Calculated properties

crystal  space group  theory  permittivity at 633 nm (ε1)  permittivity at 633 nm (ε2)
orthorhombic W3BC  Cmcm  r2SCAN  -1.8  25
YPd6Ge4  P-6m2  r2SCAN  3.3  18